Simulation summary

1. I41/amd titanium dioxide (101) deposited on P3221 silica (10-10): r²SCAN+rVV10 shortest interatomic distance across the interface 1.63 Å
2. C14H19N7 (space group P-1, triclinic): r²SCAN+rVV10 mean C Bader volume 10.1 Å^3, mean H Bader volume 6.4 Å^3, mean N Bader volume 12.4 Å^3
3. AlBaGeN3 (space group Pmn21, orthorhombic): HSE06 hybrid DFT theoretical energy gap 3.5 eV
4. Zn7TiZr4 (space group P-1, triclinic): r2SCAN meta-GGA Zr 4d projected DOS at the Fermi level (states/eV per Zr atom) 0.93, Ti 3d projected DOS at the Fermi level (states/eV per Ti atom) 1.14, Zn 3d projected DOS at the Fermi level (states/eV per Zn atom) 0.016
5. VTaSr2O6 (space group I4/m, tetragonal): r²SCAN+U average partial charge on strontium by Bader partitioning 1.63 e, average partial charge on tantalum by Bader partitioning 2.96 e, average partial charge on vanadium by Bader partitioning 1.99 e, average partial charge on oxygen by Bader partitioning -1.37 e
6. RuMnTaGe (space group F-43m, cubic): r2SCAN meta-GGA ratio of bulk to shear moduli (K/G) 2.14, P-wave velocity VP 5.82 km s⁻¹, shear wave velocity 3.12 km s⁻¹, average sound velocity 3.49 km s⁻¹, Debye temperature TD 433 K, minimum lattice thermal conductivity κ_min 1.2 W m-1 K-1
7. RbMnTiS3 (space group P-1): HSE06 hybrid DFT theoretical Eg^dir 1.85 eV
8. Ba3Ge2Bi (space group Pmc21): r2SCAN meta-GGA EF-referenced center of mass of the occupied Bi 6s partial DOS -10.03 eV, Bi 6p orbital occupancy per atom 4.6, EF-referenced center of mass of the occupied Bi 6p partial DOS -1.43 eV
9. barium aluminum oxide (BaAl2O4) (space group Ama2, orthorhombic), p-type conduction: r²SCAN + spin-orbit coupling Seebeck coefficient at 900 K and a carrier concentration of 1e+18 cm⁻³ 781 μV/K, Seebeck coefficient at 900 K and a carrier concentration of 1e+19 cm⁻³ 583 μV/K, Seebeck coefficient at 900 K and a carrier concentration of 1e+20 cm⁻³ 386 μV/K, Seebeck coefficient at 900 K and a carrier concentration of 1e+21 cm⁻³ 200 μV/K
10. Ga4PtSc (space group Cmcm, orthorhombic): r2SCAN meta-GGA cell volume per atom 17 Å^3/atom
11. α-quartz silicon(IV) oxide, Al_Si–Mg_Si pair: r2SCAN meta-GGA (remark: the host may rearrange around Mg_Si(0)) pairing energy for Al_Si^{1-} + Mg_Si^{0} ⇌ (Al_Si-Mg_Si)^{1-} (positive = bound) 0.53 eV
12. ScBiS3 (space group P21/m, monoclinic): r²SCAN+rVV10 average phonon frequency of the Bi atoms 76 cm^-1, average phonon frequency of the Sc atoms 206 cm^-1, average phonon frequency of the S atoms 222 cm^-1
13. CoRb2F4 (space group I4/mmm, tetragonal): r²SCAN+U one-dimensional rms displacement of Rb atoms at 298 K 0.118 Å, one-dimensional rms displacement of Co atoms at 298 K 0.088 Å, one-dimensional rms displacement of F atoms at 298 K 0.121 Å
14. Zn2Pd3Mg2 (space group Cmmm, orthorhombic): r2SCAN meta-GGA resistivity × MFP, worst axis 13.6 ×10⁻¹⁶ Ω m²
15. BaMnS2O8 (space group R-3, rhombohedral): HSE06 hybrid DFT theoretical Eg^dir 6.68 eV
16. HfTi5Ru4 (space group P4/mmm): r2SCAN meta-GGA L* 80, CIE 1976 a* coordinate 1, CIELAB yellow-blue coordinate b* -2, chroma in the CIE L*a*b* colour space 2
17. Sn2ZnBeN4 (space group I-4, tetragonal): DFT (PBEsol) Debye temperature (elastic) 511.7 K
18. cobalt distannide (CoSn2) (space group C2/m, monoclinic): r2SCAN meta-GGA density of states at the Fermi level with spin-orbit coupling 0.60 per eV per atom
19. AlMoV2 (space group P4/mmm, tetragonal): r2SCAN meta-GGA reflectance at 450 nm 55 %, reflectance at 550 nm 60 %, reflectance at 633 nm 64 %, reflectance at 650 nm 64 %
20. lead(II) oxalate (PbC2O4) (space group P-1, triclinic): r²SCAN+rVV10 elastic modulus c45 -0.7 GPa, elastic modulus c46 -4.4 GPa, elastic modulus c56 -7.8 GPa
21. MgLaB3O7 (space group Cmme, orthorhombic), temperature: 300 K: r2SCAN meta-GGA lattice thermal conductivity along the a axis 10 W m-1 K-1, κ_lat (b axis) 11 W m-1 K-1, lattice thermal conductivity along the c axis 9.0 W m-1 K-1
22. substitutional S on the Si site at the MoSi2(110)/Si(001) interface, 1.12×10¹⁴ cm⁻²: r2SCAN meta-GGA (remark: a lone dopant may differ; an idealized interface; this method failed its lab check) electron barrier height 0.28 eV, SBH for holes 0.50 eV
23. orthorhombic ruthenium ditelluride: HSE06 + spin-orbit coupling intrinsic Seebeck coefficient at 600 K with DOS scattering 644 μV/K, intrinsic Seebeck coefficient at 900 K with DOS scattering 485 μV/K
24. Sn2SrS3 (space group P21/c, monoclinic): r²SCAN+rVV10 shifted to the HSE06 gap refractive index for 589 nm light polarised at an angle of 26° to the a-axis 3.70, refractive index at 589 nm at 20° to the c axis 3.96, nb(589 nm) 4.13